| Compound | Symmetry | Functional | Largest atomic moment [μB] | Magnetisation [T] | Size of the spin polarisation at Fermi level [%] | Lead of parallel spins over the best other order [meV per magnetic atom] |
|---|---|---|---|---|---|---|
| OsMn3O6 | R3, rhombohedral | r2SCAN+U | 4.01 | 1.17 | 100 | 31 |